Simulation summary

rhombohedral GaInN2 in R-3m | PET-OMAD-S+D3(BJ) (machine-learned potential) | volume of the unit cell (hexagonal axes) 129.2 Å³ | number of formula units Z 3
ZnPb3O4 in I4mm | optB88-vdW | unit cell volume (16 atoms) 314.2 Å³
CsHgF in P4/nmm | SCAN | conventional cell volume 174.4 Å³ | number of atoms in the cell 6
MnPd2Sn in Fm-3m | LDA | cell volume V (Z = 4) 247.0 Å³
triclinic ordered Si0.5Ge0.5O2 in P1 | rigid-ion Morse (force field) (remark: doubtful) | volume of the unit cell 241.4 Å³ | number of atoms in the cell 18 | volume per atom 13.41 Å³
tetragonal V3Ta5 in P4/mmm | PBEsol | cell volume 127.9 Å³ | number of atoms in the cell 8
HfFe3Ag2As4 in P21/m | r2SCAN+rVV10 | cell volume V (80 atoms) 1335 Å³
CoNi3Si4 in Pm | PBEsol | unit cell volume 93.68 Å³ | number of atoms in the cell 8
triclinic Lu3ScS8 in P1 | r2SCAN | unit cell volume 253.5 Å³ | number of atoms in the cell 12 | volume per atom 21.13 Å³
delafossite copper aluminum oxide in R-3m | HSE06 | conventional cell volume (hexagonal axes, Z = 3) 119.5 Å³
trigonal In2GaAl3As6 in P3m1 | PBE | conventional cell volume (12 atoms) 305.4 Å³ | volume per atom 25.45 Å³
ThCoC in P42/mmc | r2SCAN | cell volume (6 atoms) 99.60 Å³
W3Al in Pm-3n | EAM (force field) | cell volume 134.6 Å³ | number of formula units Z 2
orthorhombic Zr4Nb4Al3Ga in Amm2 | PBEsol | volume of the conventional unit cell 451.7 Å³ | number of formula units Z 2 | volume per atom 18.82 Å³
tetragonal Cd2ZnSeTe2 in I-4m2 | optB88-vdW | unit cell volume 386.5 Å³ | number of atoms in the cell 12 | volume per atom 32.21 Å³
tetragonal TiCrRu6 in P4/mmm | rMS-RPBEl | conventional cell volume (8 atoms) 108.8 Å³
tetragonal CaNi4As3 in P4/mmm | r2SCAN | unit cell volume (8 atoms) 121.0 Å³
Mo4GeSi7 in Pmm2 | LDA | conventional cell volume 160.0 Å³ | number of formula units Z 1
chalcopyrite GaP0.5As0.5 in I-42d | PBEsol | cell volume V 341.0 Å³ | number of atoms in the cell 16
Ni2In-type Cu2In | PBE | unit cell volume (Z = 2) 93.17 Å³
Ti2Mo2N3 in R-3m | r2SCAN | volume of the unit cell (hexagonal axes) 221.6 Å³ | number of atoms in the cell 21
cubic SrCaScTcO6 in F-43m | PBEsol | unit cell volume (Z = 4) 493.8 Å³
monoclinic MoZn4In8Sn3P15O in Pm | r2SCAN | cell volume (32 atoms) 756.8 Å³
tetragonal Cr2Tl in I4/mmm | PBEsol | unit cell volume (Z = 2) 87.78 Å³
hexagonal indium(I) selenide in P63/mmc | PET-OMat-S (machine-learned potential) | unit cell volume (6 atoms) 180.9 Å³
tetragonal PdAl5 in I4/mcm | HSE06 | cell volume 404.2 Å³ | number of atoms in the cell 24
tetragonal IrCo8 in I4/mmm | r2SCAN | unit-cell volume (18 atoms) 204.9 Å³
V5In in Cmmm | r2SCAN | cell volume V (12 atoms) 178.9 Å³
monoclinic Mg2PaN3 in C2/m | r2SCAN | volume of the unit cell 303.1 Å³ | number of atoms in the cell 24
orthorhombic Mg4YAg in Pmma | r2SCAN | cell volume 278.5 Å³ | number of atoms in the cell 12 | volume per atom 23.21 Å³
ScSeF in P63mc | HSE06 | unit cell volume 106.7 Å³ | number of formula units Z 2
tetragonal barium yttrium tantalate in I4/m | PET-OMAD-S+D3(BJ) (machine-learned potential) | volume of the unit cell 291.3 Å³ | number of atoms in the cell 20